- ScLa₂Ca in P4/mmm: r2SCAN resistivity × MFP, worst axis 20.7 ×10⁻¹⁶ Ω m², transport spin polarization 15 %
- Ni₁₃Fe₃ in P6̄m2: r2SCAN resistivity × MFP, worst axis 11.4 ×10⁻¹⁶ Ω m², transport spin polarization 79 %
- Al₂Pt₂Ti in Pmmn: r2SCAN resistivity × MFP, worst axis 52.9 ×10⁻¹⁶ Ω m²
- GaPd₆Sc in Cmmm: r2SCAN resistivity × MFP, worst axis 23.5 ×10⁻¹⁶ Ω m²
- CoRuP in P4/nmm: r2SCAN resistivity × MFP, worst axis 29.8 ×10⁻¹⁶ Ω m², transport spin polarization 38 %
- Ag₃PdBa₄ in Pmm2: r2SCAN resistivity × MFP, worst axis 43.2 ×10⁻¹⁶ Ω m²
- Ni3RhZn4 in Pmmm: r2SCAN resistivity × MFP, worst axis 17.9 ×10⁻¹⁶ Ω m²
- Ru₅FeNb₂B₂ in P4/mbm: r2SCAN resistivity × MFP, worst axis 31.1 ×10⁻¹⁶ Ω m²
- Ba3Cu11 in Immm: r2SCAN resistivity × MFP, worst axis 35.6 ×10⁻¹⁶ Ω m²
- La3Cu4Si4 in Immm: r2SCAN resistivity × MFP, worst axis 46.5 ×10⁻¹⁶ Ω m²
- IrMgGe in P4/nmm: r2SCAN resistivity × MFP, worst axis 19.6 ×10⁻¹⁶ Ω m²
- Bi₂Pd₇ in P4₂/mnm: r2SCAN resistivity × MFP, worst axis 18.9 ×10⁻¹⁶ Ω m²